According to DFT (r2SCAN), ZrTiMn₂ in P4/mmm has an energy above the convex hull of 66 meV per atom, an atomisation energy per atom of 4.27 eV atom⁻¹, an electronic DOS g(E_F) of 1.13 per eV per atom, a bare electronic specific heat coefficient γ of 10.64 mJ/(mol K²) and a calculated density of 6.13 g cm⁻³. At the DFT (r2SCAN) level, Ru₅Al₄Si in P4/mmm shows an energy above the convex hull of 13 meV per atom, an atomisation energy per atom of 5.78 eV atom⁻¹, an electronic DOS g(E_F) of 0.66 per eV per atom, a bare electronic specific heat coefficient γ of 15.5 mJ/(mol K²) and a calculated density of 8.17 g cm⁻³. At the DFT (PBEsol) level, RuCo₂Al₃ in P4/mmm shows a frequency of the lowest Γ-point optical mode (negative values denote imaginary frequencies) of 146.4 cm^-1, an orientation-averaged linear thermal expansion coefficient α_L(300 K) of 8.686 ppm/K, a macroscopic Grüneisen parameter at 300 K of 1.702, a constant-pressure heat capacity at 300 K of 133.92 J/(mol K) and a S_298.15 of 135.72 J/(mol K). At the DFT (r2SCAN) level, Ag₃RhBr₂F₆ in C2/m shows an energy above the convex hull of 0.0 meV per atom, an atomisation energy per atom of 3.08 eV atom⁻¹, an electronic DOS g(E_F) of 0.37 per eV per atom, a bare electronic specific heat coefficient γ of 10.4 mJ/(mol K²) and a calculated density of 5.63 g cm⁻³. According to PBEsol+DMFT, a (001) surface slab of Co₂Ag₂Cu (roughly 11 angstroms thick, using the ordered phase's crystallographic axes) has a Sommerfeld coefficient γ of 115.60 mJ/(mol K²). According to r2SCAN+rVV10, harmonic, NaSnCl₃ in R3c has a ratio of upper to lower edge energy of the lowest-energy phonon gap with the r2SCAN meta-GGA (taken as 1 if gapless) of 1.13, a zero-point energy (r2SCAN) of 24.6 meV per atom and a r²SCAN-calculated S_vib at 298 K of 207.0 J/(mol K). According to PBEsol+DMFT, NbWSe₂Te₂ in P3m1 has a Sommerfeld coefficient γ of 11.358 mJ/(mol K²). According to PBEsol+DMFT, a (0 0 1)-oriented Cr₂AgS₄ surface in C2/m (5.3 Å thick) has a Sommerfeld coefficient γ of 12.033 mJ/(mol K²). At the DFT (r2SCAN) level, Ni₅Cu₆Zn in Cmmm shows an energy above the convex hull of 88 meV per atom, an atomisation energy per atom of 3.96 eV atom⁻¹, an electronic DOS g(E_F) of 0.37 per eV per atom, a bare electronic specific heat coefficient γ of 10.6 mJ/(mol K²) and a calculated density of 9.23 g cm⁻³. According to DFT (r2SCAN), Y₃Zn₄Sn₂ in C2/m has an energy above the convex hull of 19 meV per atom, an atomisation energy per atom of 3.35 eV atom⁻¹, an electronic DOS g(E_F) of 0.34 per eV per atom, a bare electronic specific heat coefficient γ of 7.29 mJ/(mol K²), a calculated density of 6.42 g cm⁻³ and a formation energy with SOC of -0.597 eV atom⁻¹. At the DFT (r2SCAN) level, KH₂C₁₀O₈S₄ in P1̄ shows an entropy of lattice vibrations at 50 K of 65 J/(mol K), an entropy of lattice vibrations at 100 K of 152 J/(mol K), an entropy of lattice vibrations at 200 K of 302 J/(mol K), an entropy of lattice vibrations at 298 K of 422 J/(mol K), an entropy of lattice vibrations at 600 K of 712 J/(mol K) and an entropy of lattice vibrations at 1000 K of 980 J/(mol K). At the a learned potential, harmonic, at constant volume, without any electrons' part, on a structure that the potential relaxed and DFT didn't level, CuTiO₃ in P1̄ shows a MLIP harmonic C_V(298 K) of 93.0 J/(mol K).